When BaLa₂PdO₅ in P4/mbm, tetragonal is calculated with DFT-r2SCAN, the shear modulus is 52.0 GPa, the Young's modulus is 137 GPa, the Poisson ratio is 0.32, the density is 7.09 g/cm³, the hydrostatic bulk modulus is 123 GPa and the universal anisotropy index is 0.22.
When Ca₅Rh₂Ag in I4/mcm, tetragonal is calculated with DFT-r2SCAN, the nearest neighbours (Rh–Rh) is 2.70 Å, the nearest neighbours (Ca–Rh) is 2.96 Å and the nearest neighbours (Ca–Ag) is 3.32 Å.
When RbNaTiO3 in C2/c is calculated with DFT-r2SCAN, the elastic constant (C46) is -0.9 GPa.
When HgWO4 in Cmcm is calculated with DFT-PBEsol, the mean electron effective mass is 0.44 electron masses.
When RbMnTiS₃ in P1̄, triclinic is calculated with r2SCAN shifted to the HSE06 gap, the calculated onset above band gap is 0.16 eV, the onset of direct absorption at 10 per μm is 1.94 eV, the direct absorption at 589 nm is 8.0 per μm and the efficiency of an ideal solar cell 0.5 μm thick by direct absorption is 23.0 %.
We ran r2SCAN shifted to the HSE06 gap with spin–orbit coupling on Cs₄CaSn₃Cl₁₂ in Im3̄m, cubic and found that its refractive index at long wavelengths is 2.00, its electronic permittivity is 3.99, its refractive index at 589 nm is 2.25, its onset of direct absorption at 1 per μm is 2.19 eV, its calculated onset above band gap is 0.11 eV and its onset of direct absorption at 10 per μm is 2.78 eV.
When orthorhombic antiperovskite Ca₃AsN (600 K) is calculated with DFT-r2SCAN, the lattice thermal conductivity is 1.4 W/(m K), the isotopically pure lattice thermal conductivity is 1.4 W/(m K), the lattice thermal conductivity in 100 nm grains is 1.3 W/(m K), the lattice thermal diffusivity is 0.72 mm²/s, the isochoric heat capacity is 1.89 MJ/(m³ K) and the heat capacity weighted anharmonic linewidth percent of frequency is 6.6.
When Mg₃Zr in P4/nmm, tetragonal is calculated with DFT-r2SCAN, the electrons per atom (filled shells, Zr 4d) is 3.3 and the band centre from the Fermi level (filled shells, Zr 4d) is -1.46 eV.
We ran DFT-r2SCAN on Ni₅ZnGa₂ in I4/mmm, tetragonal and found that its interband ε2 (0.5 eV) is 65, its interband ε2 (0.75 eV) is 39, its interband ε2 (1 eV) is 30, its interband ε2 (1.25 eV) is 21, its interband ε2 (1.5 eV) is 21 and its interband ε2 (2 eV) is 15.
When MoS₃ in Pnma, orthorhombic (+2.4% equibiaxial strain in (001)) is calculated with non-SCC DFTB+LJ (tight binding) (remark: doubtful), the mean electron effective mass is 2.58 electron masses.
When InAsF₆(112̄0) surface in R3̄, rhombohedral (11.4-Å-thick slab) is calculated with HISS+SOC, the surface electron affinity is 3.24 eV.
When WSbBi in C2/m, monoclinic is calculated with MACE-MPA-0 (machine-learned potential) (remark: doubtful: it includes the strain energy of another functional's geometry), the formation energy is 0.22 eV per atom.
When Ba4Hf3O10 in I4/mmm (at 4 GPa) is calculated with DFT-PBEsol (remark: without LO-TO splitting), the highest zone-center phonon frequency is 737 cm⁻¹.
We ran r2SCAN+rVV10 with HSE06 band edges on the F_Te defect in Ag₂CdSiTeSe₃ in Cm, monoclinic and found that its transition level above valence band (+1/0) is 1.19 eV and its transition level below conduction band (+1/0) is 0.02 eV.
When TiVRh2 in Amm2 is calculated with DFT-r2SCAN, the plasma frequency is 3.32 eV, the rms Fermi velocity is 3.42 ×10⁵ m/s, the resistivity times mean free path is 18.1 ×10⁻¹⁶ Ω m², the lowest plasma frequency is 2.76 eV, the highest plasma frequency is 4.16 eV and the resistivity times mean free path along best axis is 12.4 ×10⁻¹⁶ Ω m².
We ran r2SCAN+rVV10 on ThNI in P4/nmm, tetragonal and found that its bulk over shear modulus is 1.33, its longitudinal sound speed is 3.13 km/s, its transverse sound speed is 1.92 km/s, its mean sound speed is 2.12 km/s, its Debye temperature is 213 K and its minimum lattice thermal conductivity is 0.44 W/(m K).